Computed values

formula  symmetry  theory  result
SiGe7  P-43m  PET-OMat-S (machine-learned potential)  cell volume V (8 atoms) 187.3 Å³
PdZn$_{2}$Ru  Cmmm, no. 65  GGA-PBEsol  cell volume V (Z = 2) 107.3 Å³
Al$_{4}$NiAg$_{3}$  P4/mmm, no. 123  r²SCAN  cell volume V 121.1 Å³; number of formula units Z 1; volume per atom 15.13 Å³
cubic VSrO$_{3}$  -  AM05+U  cell volume V (Z = 1) 57.67 Å³